Calculated properties

According to r2SCAN+U, monoclinic Ca2ScMoO6 (space group P21/c) (remark: without LO-TO splitting) has a highest phonon wavenumber at q = 0 (without LO–TO splitting) of 789 cm^-1.